At the r2SCAN+U+rVV10 level, NaCuNpCl6 [P-31c] shows an energy above hull of 16 meV/atom, a density of 3.99 g/cm³ and a formation energy with spin-orbit coupling of -1.789 eV/atom.
At the PET-MAD-S 1.6 (machine-learned potential) level, RuCuSn [P4/nmm] (remark: without LO-TO splitting) shows a highest zone-center phonon frequency of 207 cm-1.
According to DFT (r2SCAN), ZrSiN [P4/nmm] has a formation energy of -1.01 eV/atom.
According to r2SCAN+rVV10, C3H10BaNO9P3 [P-1] has a calculated least direct gap of 6.45 eV.
According to r2SCAN+rVV10 with HSE06 band edges, Na2PtO2(011) [Immm]/CaSnF6(11-20) [R-3], fit 2 has a valence offset (film less substrate) of 6.77 eV and a conduction offset (film less substrate) of 1.99 eV.
According to evGW@r2SCAN, HfSnW2O10 [Cm] has a calculated band gap of 2.28 eV.
According to DFT (r2SCAN), Ca2NbPt3Ge4 [P-4m2] has a states at the Fermi level per eV per atom of its element (Ca 3d) of 0.21, a states at the Fermi level per eV per atom of its element (Nb 4d) of 0.86, a states at the Fermi level per eV per atom of its element (Pt 5d) of 0.29, a states at the Fermi level per eV per atom of its element (Ge 4s) of 0.046 and a states at the Fermi level per eV per atom of its element (Ge 4p) of 0.30.
At the r2SCAN+rVV10 with HSE06 band edges level, nitrogen on the tellurium site in LaBi3Te6 [P21/m] (site 2e at 0.97 0.25 0.11, in the growth that favours it most) shows a formation energy with Fermi level in mid gap of 2.28 eV.